NiPd6Pt2 (space group C2/m) was studied in r2SCAN, where its unsigned on-site spin magnetic moment (Ni, w/ SOC) equals 1.24 μ_B, its unsigned on-site spin magnetic moment (Pd, w/ SOC) equals 0.24 μ_B, its unsigned on-site spin magnetic moment (Pt, w/ SOC) equals 0.22 μ_B and its total spin mag. moment incl. SO coupling equals 2.98 μB per formula unit. CaLa2FeO6 (space group P-1) was studied in r2SCAN+U shifted to the HSE06 gap, where its refractive index (589 nm, 28° from c) equals 2.25, its n (λ = 589 nm, E at 44° to a) equals 2.29 and its index of refraction at 53° to the b-axis for a wavelength of 589 nm equals 2.31. Ba4PtAu (space group P4/mmm) was studied in r2SCAN, where its density of states at the Fermi level with spin-orbit coupling equals 0.59 per eV per atom. P-type transport in Ba5Ti2N6 (space group P-1) was studied in r2SCAN+SOC, where its thermoelectric power at 300 K and a carrier density of 1e+18 cm⁻³ equals 711 uV/K, its thermoelectric power at 300 K and a carrier density of 1e+19 cm⁻³ equals 512 uV/K, its thermoelectric power at 300 K and a carrier density of 1e+20 cm⁻³ equals 314 uV/K and its thermoelectric power at 300 K and a carrier density of 1e+21 cm⁻³ equals 117 uV/K. Within PET-MAD-S 1.6 (machine-learned potential), zinc oxide (ZnO) (space group P6_3mc) ((11-20) plane strained biaxially by -0.5%) is found to have an E(ε) − E(0) of 0.309 meV per atom and a ⟨σ_∥⟩ (tension positive) of -0.871 GPa. CoTe6O13 (space group P-1) was studied in r2SCAN+U, where its antiferromagnetic transition temperature equals 9.0 K, its T_MF equals 13 K, its Weiss constant θ equals -13 K, its energy span of the magnon dispersion equals 2.3 meV, its maximum magnon velocity equals 1.6 km s⁻¹ and its slowest magnon speed equals 0.94 km s⁻¹. Within r2SCAN, a neutral Zn vacancy (V_Zn) (next to 2 Hf and 10 Zn) in HfZn8 (space group I4/mmm) (27-atom supercell) is found to have an average DOS within approximately ±0.4 eV of the Fermi level of 0.328 states/eV per atom. rubidium vanadyl phosphate (RbVO(PO4)) (space group P2_12_12_1) was studied in r2SCAN+U and HSE06, where its C44 equals 24.6 GPa, its C55 equals 20.7 GPa and its C66 equals 21.1 GPa.